According to r²SCAN+rVV10, Cs3NaPu2Cl9 (space group P-3m1) has a formation energy relative to the convex hull of 5 meV atom⁻¹, an E_coh of 3.91 eV/atom, a DOS(EF) of 0.33 per eV per atom, a Sommerfeld constant without mass enhancement of 11.9 mJ/(mol K²), a density of 4.18 g cm⁻³ and a SOC-corrected formation energy of -2.372 eV/atom.